DFT results

We ran r²SCAN on orthorhombic Ca6Ir2Ag (space group Immm, #71) and found that its energy above the convex hull is 24 meV per atom, its cohesive energy (E_coh) is 3.60 eV/atom, its DOS(EF) is 0.52 per eV per atom, its band-structure Sommerfeld coefficient γ_band is 11.07 mJ/(mol K²), its ρ_calc is 4.88 g/cm^3 and its ΔHf (incl. SOC) is -0.297 eV/atom.

We ran r²SCAN on cubic CaRh4Sb12 (space group Im-3, #204) and found that its energy above the convex hull is 53 meV per atom, its cohesive energy (E_coh) is 3.68 eV/atom, its DOS(EF) is 0.34 per eV per atom, its band-structure Sommerfeld coefficient γ_band is 13.8 mJ/(mol K²), its ρ_calc is 7.69 g/cm^3 and its ΔHf (incl. SOC) is -0.473 eV/atom.

When cubic Sc2Pd6B (space group Fm-3m, #225) is calculated with r²SCAN, the energy above the convex hull is 0.0 meV per atom, the cohesive energy (E_coh) is 5.12 eV/atom, the DOS(EF) is 1.01 per eV per atom, the band-structure Sommerfeld coefficient γ_band is 21.51 mJ/(mol K²) and the ρ_calc is 9.11 g/cm^3.

We ran r²SCAN on monoclinic EuThGe2O7 (space group C2, #5) and found that its energy above the convex hull is 64 meV per atom, its cohesive energy (E_coh) is 5.97 eV/atom, its DOS(EF) is 0.13 per eV per atom, its band-structure Sommerfeld coefficient γ_band is 3.3 mJ/(mol K²), its ρ_calc is 6.19 g/cm^3 and its ΔHf (incl. SOC) is -2.720 eV/atom.

We ran r²SCAN on Au3P (space group Pmmn) and found that its energy above the convex hull is 264 meV per atom, its cohesive energy (E_coh) is 3.23 eV/atom, its DOS(EF) is 0.25 per eV per atom, its band-structure Sommerfeld coefficient γ_band is 2.40 mJ/(mol K²), its ρ_calc is 13.99 g/cm^3 and its ΔHf (incl. SOC) is 0.183 eV/atom.

We ran r2SCAN+rVV10 on tetragonal Sr4ZnGa (space group P4/mmm, #123) and found that its energy above the convex hull is 18 meV per atom, its cohesive energy (E_coh) is 2.30 eV/atom, its DOS(EF) is 0.61 per eV per atom, its band-structure Sommerfeld coefficient γ_band is 8.58 mJ/(mol K²) and its ρ_calc is 3.66 g/cm^3.

When monoclinic Ti2Mn4Ge3C3 (space group C2/c, #15) is calculated with r²SCAN, the energy above the convex hull is 102 meV per atom, the cohesive energy (E_coh) is 5.06 eV/atom, the DOS(EF) is 0.28 per eV per atom, the band-structure Sommerfeld coefficient γ_band is 7.9 mJ/(mol K²) and the ρ_calc is 6.43 g/cm^3.

When BaIn2SnBi2 (space group Pmc21) is calculated with r2SCAN+rVV10, the energy above the convex hull is 154 meV per atom, the cohesive energy (E_coh) is 2.97 eV/atom, the DOS(EF) is 0.39 per eV per atom, the band-structure Sommerfeld coefficient γ_band is 5.46 mJ/(mol K²), the ρ_calc is 7.46 g/cm^3 and the ΔHf (incl. SOC) is -0.286 eV/atom.

We ran r²SCAN on monoclinic Ag3Se2 (space group C2/m, #12) and found that its energy above the convex hull is 54 meV per atom, its cohesive energy (E_coh) is 2.80 eV/atom, its DOS(EF) is 0.61 per eV per atom, its band-structure Sommerfeld coefficient γ_band is 7.20 mJ/(mol K²) and its ρ_calc is 7.85 g/cm^3.

We ran r²SCAN on tetragonal MgAgGa (space group I4mm, #107) and found that its energy above the convex hull is 59 meV per atom, its cohesive energy (E_coh) is 2.57 eV/atom, its DOS(EF) is 0.27 per eV per atom, its band-structure Sommerfeld coefficient γ_band is 1.92 mJ/(mol K²) and its ρ_calc is 6.30 g/cm^3.

We ran r²SCAN on tetragonal La2TaPt4Ge3 (space group P-4m2, #115) and found that its energy above the convex hull is 73 meV per atom, its cohesive energy (E_coh) is 5.97 eV/atom, its DOS(EF) is 0.70 per eV per atom, its band-structure Sommerfeld coefficient γ_band is 16.5 mJ/(mol K²), its ρ_calc is 12.21 g/cm^3 and its ΔHf (incl. SOC) is -0.941 eV/atom.

We ran r²SCAN on monoclinic Ti3Nb2In2 (space group C2/m, #12) and found that its energy above the convex hull is 51 meV per atom, its cohesive energy (E_coh) is 4.68 eV/atom, its DOS(EF) is 0.59 per eV per atom, its band-structure Sommerfeld coefficient γ_band is 9.73 mJ/(mol K²) and its ρ_calc is 7.16 g/cm^3.

We ran r²SCAN on orthorhombic Sc2PdS (space group Cmcm, #63) and found that its energy above the convex hull is 36 meV per atom, its cohesive energy (E_coh) is 5.26 eV/atom, its DOS(EF) is 0.49 per eV per atom, its band-structure Sommerfeld coefficient γ_band is 4.64 mJ/(mol K²) and its ρ_calc is 5.16 g/cm^3.

We ran r2SCAN+U on tetragonal La8CuMn7O24 (space group P4/mmm, #123) and found that its energy above the convex hull is 43 meV per atom, its DOS(EF) is 0.08 per eV per atom, its band-structure Sommerfeld coefficient γ_band is 7.2 mJ/(mol K²) and its ρ_calc is 6.83 g/cm^3.

When LaRh6Sn3Si (space group P-6m2) is calculated with r²SCAN, the energy above the convex hull is 0.0 meV per atom, the cohesive energy (E_coh) is 5.36 eV/atom, the DOS(EF) is 0.47 per eV per atom, the band-structure Sommerfeld coefficient γ_band is 12.1 mJ/(mol K²), the ρ_calc is 9.88 g/cm^3 and the ΔHf (incl. SOC) is -0.716 eV/atom.

We ran r²SCAN on tetragonal AgAu5Si (space group P4/mmm, #123) and found that its energy above the convex hull is 25 meV per atom, its cohesive energy (E_coh) is 3.54 eV/atom, its DOS(EF) is 0.31 per eV per atom, its band-structure Sommerfeld coefficient γ_band is 5.04 mJ/(mol K²), its ρ_calc is 15.1 g/cm^3 and its ΔHf (incl. SOC) is -0.021 eV/atom.

We ran r²SCAN on tetragonal Zr5ZnAl4 (space group P4/mmm, #123) and found that its energy above the convex hull is 75 meV per atom, its cohesive energy (E_coh) is 4.87 eV/atom, its DOS(EF) is 0.76 per eV per atom, its band-structure Sommerfeld coefficient γ_band is 17.9 mJ/(mol K²) and its ρ_calc is 5.49 g/cm^3.

When monoclinic TlAg3F7 (space group Cm, #8) is calculated with r²SCAN, the energy above the convex hull is 34 meV per atom, the cohesive energy (E_coh) is 3.04 eV/atom, the DOS(EF) is 0.22 per eV per atom, the band-structure Sommerfeld coefficient γ_band is 5.6 mJ/(mol K²), the ρ_calc is 6.70 g/cm^3 and the ΔHf (incl. SOC) is -1.492 eV/atom.

We ran r²SCAN on orthorhombic ScRuRhAl (space group Pmmm, #47) and found that its energy above the convex hull is 12 meV per atom, its cohesive energy (E_coh) is 5.75 eV/atom, its DOS(EF) is 0.38 per eV per atom, its band-structure Sommerfeld coefficient γ_band is 3.56 mJ/(mol K²) and its ρ_calc is 7.78 g/cm^3.

We ran r2SCAN+rVV10 on monoclinic La8Bi3Sb3 (space group C2, #5) and found that its energy above the convex hull is 13 meV per atom, its cohesive energy (E_coh) is 4.79 eV/atom, its DOS(EF) is 1.03 per eV per atom, its band-structure Sommerfeld coefficient γ_band is 34.0 mJ/(mol K²), its ρ_calc is 7.50 g/cm^3 and its ΔHf (incl. SOC) is -1.224 eV/atom.

When tetragonal BaPt2In2 (space group I4/mmm, #139) is calculated with r²SCAN, the energy above the convex hull is 71 meV per atom, the cohesive energy (E_coh) is 4.36 eV/atom, the DOS(EF) is 0.38 per eV per atom, the band-structure Sommerfeld coefficient γ_band is 4.45 mJ/(mol K²), the ρ_calc is 9.95 g/cm^3 and the ΔHf (incl. SOC) is -0.681 eV/atom.

We ran r²SCAN on CuTi(PO4)2 (space group P1) and found that its energy above the convex hull is 47 meV per atom, its cohesive energy (E_coh) is 5.50 eV/atom, its DOS(EF) is 0.17 per eV per atom, its band-structure Sommerfeld coefficient γ_band is 4.8 mJ/(mol K²) and its ρ_calc is 3.47 g/cm^3.

We ran r²SCAN on LiRh2Zn3 (space group Cmmm) and found that its energy above the convex hull is 13 meV per atom, its cohesive energy (E_coh) is 3.27 eV/atom, its DOS(EF) is 0.25 per eV per atom, its band-structure Sommerfeld coefficient γ_band is 3.54 mJ/(mol K²) and its ρ_calc is 8.45 g/cm^3.

We ran r²SCAN on monoclinic Mo2Rh5Pt2 (space group C2/m, #12) and found that its energy above the convex hull is 69 meV per atom, its cohesive energy (E_coh) is 5.74 eV/atom, its DOS(EF) is 0.85 per eV per atom, its band-structure Sommerfeld coefficient γ_band is 18.09 mJ/(mol K²), its ρ_calc is 14 g/cm^3 and its ΔHf (incl. SOC) is -0.196 eV/atom.